α-KrF2 (I4/mmm), (211) surface by r²SCAN+rVV10 → specific surface energy 0.16 J m⁻²
Y₃CuTe₅ (#8), (203̄) slab by r2SCAN → specific surface energy 0.42 J m⁻²
Cu₂HfGa (#194), (101̄0) slab by PBEsol → specific surface energy 2.02 J m⁻²
Mn₄FeGe₃ (#162), (101̄2) slab by r2SCAN → specific surface energy 1.28 J m⁻²
Cd₄BeTe₅ (#160), (112̄3) slab by r2SCAN → specific surface energy 0.28 J m⁻²
Mn₂NiCu (#139), (101) slab by r2SCAN → specific surface energy 2.08 J m⁻²
CaZn₄Se₅ (#198), (111) slab by r²SCAN+rVV10 → specific surface energy 0.59 J m⁻²
MnFe5Co2 (Cmm2), (010) surface, 3.9 Å film by PBEsol (remark: doubtful) → specific surface energy 2.71 J m⁻²
La6BO6N3 (Cmcm), (010) surface, ending in 2 O over LaN by r2SCAN → specific surface energy 1.06 J m⁻²
ordered MgSe₀.₅S₀.₅ (#166), (101̄4) slab, Mg₂SeS termination above Mg₂SeS by r2SCAN → specific surface energy 0.43 J m⁻²
RbNb₄Br₁₁ (#51), (001) slab, a half-occupied layer of Rb termination above Br by r²SCAN+rVV10 → specific surface energy 0.15 J m⁻²
CaBr₄ (#12), (101) slab by r2SCAN → specific surface energy 0.12 J m⁻²